M08-SO predicts that BaFeTeO6 [P312] has a magnetic moment of 2.00 μB per formula unit.
DFT-LDA predicts that FePtB2 [Amm2] has a total magnetic moment of 0.00 μB/formula unit.